Computed values

r²SCAN+SOC run on Mo4Nb5Ta3 (I4/mmm) finished: volume of the unit cell = 410.4 Å³, number of formula units Z = 2, volume per atom = 17.10 Å³
MACE-MPA-0 (machine-learned potential) run on In2NiAgAu2 (C2) finished: cell volume (Z = 2) = 227.4 Å³
r2SCAN run on Ca2AuSi2 (C2/m) finished: unit cell volume (20 atoms) = 446.0 Å³
HSE06 run on InBa (P-1) finished: unit cell volume (8 atoms) = 309.4 Å³, volume per atom = 38.68 Å³
r²SCAN+D4 run on NOClF4 (I4cm) finished: unit cell volume = 391.2 Å³, number of atoms in the cell = 28
MACE-MPA-0 (machine-learned potential) run on HfZrTi2O8 (C2) finished: cell volume V = 319.7 Å³, number of atoms in the cell = 24
MACE-MPA-0 (machine-learned potential) run on AlMn3Co4 (Im-3m) finished: unit-cell volume (Z = 2) = 188.6 Å³
rev-vdW-DF2 run on AlGaInP3 (P3m1) finished: cell volume V = 135.6 Å³, number of atoms in the cell = 6
rigid-ion Morse (force field) run on Zn3MgO4 (Pm) finished: cell volume (8 atoms) = 93.89 Å³, volume per atom = 11.74 Å³
r²SCAN+rVV10 run on Zr2S3Te (P3m1) finished: volume of the unit cell = 150.9 Å³, number of formula units Z = 1
PET-OMat-S (machine-learned potential) run on brookite TiO2 (Pbca) finished: conventional cell volume = 264.8 Å³, number of atoms in the cell = 24, volume per atom = 11.03 Å³
HSE06 run on Li2Ge2O5 (Ccc2) finished: cell volume V = 454.7 Å³, number of atoms in the cell = 36